Calculated properties

* hexagonal KIrTe2 [#194]: DFT-PBEsol lowest Γ-point phonon frequency excluding acoustic modes (imaginary reported as negative) 22.29 1/cm
* monoclinic Ba2LaBiO6 [#12], manganese at the bismuth position, in the growth limit that most favours this defect: r²SCAN with HSE06 band edges (remark: further charges may be stable) formation energy at the VBM for charge state -4 12.38 eV